Pt2SrBaAs2 (space group P-3m1, trigonal) was studied in PET-OMat-S (machine-learned potential), where its unit cell volume equals 152.6 Å³, its number of atoms in the cell equals 6 and its volume per atom equals 25.44 Å³.

Zn6Mo (space group C2/m, monoclinic) was studied in DFT (r2SCAN), where its unit cell volume (14 atoms) equals 200.3 Å³.

Within DFT (r2SCAN), Rh2Pd3Pt3 (space group Pmmm) is found to have a unit cell volume (Z = 1) of 118.6 Å³.

Rh3Dy2Si (space group R-3m, rhombohedral) was studied in DFT (r2SCAN), where its unit cell volume (hexagonal axes, Z = 3) equals 306.7 Å³.

Within revTPSS, TlI (thallium monoiodide) (space group Cmcm, orthorhombic) is found to have a unit cell volume of 311.1 Å³ and a number of atoms in the cell of 8.

niobium tin carbide MAX phase was studied in DFT (r2SCAN), where its unit cell volume (Z = 2) equals 127.4 Å³.

Within DFT (r2SCAN), Pt8Cu (space group I4/mmm) is found to have a unit cell volume (18 atoms) of 268.4 Å³ and a volume per atom of 14.91 Å³.

Within r2SCAN+rVV10, Cs2SrMgF6 (space group Pm-3m) is found to have a unit cell volume (40 atoms) of 712.8 Å³ and a volume per atom of 17.82 Å³.

Sn3Y (space group Pm-3m, cubic) was studied in PET-MAD-S 1.6 (machine-learned potential), where its unit cell volume (Z = 1) equals 103.8 Å³.

hexagonal close-packed elemental potassium was studied in DFT (PBEsol) (remark: doubtful), where its unit cell volume (2 atoms) equals 142.0 Å³.

NbHf4N5 (space group Immm, orthorhombic) was studied in DFT (PBEsol), where its unit cell volume equals 223.2 Å³ and its number of formula units Z equals 2.

RhRu (space group R-3m, rhombohedral) was studied in DFT (PBEsol), where its unit cell volume (hexagonal axes, 6 atoms) equals 80.49 Å³ and its volume per atom equals 13.41 Å³.

LaICl2 (space group P21/m) was studied in r2SCAN+rVV10, where its unit cell volume (Z = 2) equals 236.2 Å³ and its volume per atom equals 29.53 Å³.

Within r2SCAN+rVV10, Na2TeI6 (space group P-31c, trigonal) is found to have a unit cell volume of 691.7 Å³ and a number of atoms in the cell of 18.

In2Ti5Si2 (space group Cmce, orthorhombic) was studied in DFT (r2SCAN), where its unit cell volume equals 629.3 Å³ and its number of formula units Z equals 4.

LiSb3O8 (space group P21/c) was studied in DFT (r2SCAN), where its unit cell volume equals 271.7 Å³ and its number of formula units Z equals 2.

NaCl (common salt) was studied in DFT (PBE), where its unit cell volume (8 atoms) equals 184.2 Å³ and its volume per atom equals 23.02 Å³.

MgSc2S4 (space group Fd-3m) was studied in r2SCAN+rVV10, where its unit cell volume (56 atoms) equals 1201 Å³ and its volume per atom equals 21.45 Å³.

SnLi4Ge3N4O4 (space group P1, triclinic) was studied in DFT (PBEsol), where its unit cell volume equals 182.7 Å³ and its number of atoms in the cell equals 16.

UCaRbCl6 (space group P-31c, trigonal) was studied in r2SCAN+U, where its unit cell volume (18 atoms) equals 633.2 Å³.

Within HISS, In2STe2 (space group Imm2) is found to have a unit cell volume of 335.4 Å³ and a number of formula units Z of 2.

Within HSEsol, CrAg3H6 (space group C2/m, monoclinic) is found to have a unit cell volume of 190.5 Å³ and a number of atoms in the cell of 20.

Zn5Au (space group P-62m, hexagonal) was studied in PET-OMat-S (machine-learned potential), where its unit cell volume equals 91.69 Å³ and its number of formula units Z equals 1.

Within MS1, NbNaRb2Se4 (space group I-42m, tetragonal) is found to have a unit cell volume of 535.3 Å³ and a number of formula units Z of 2.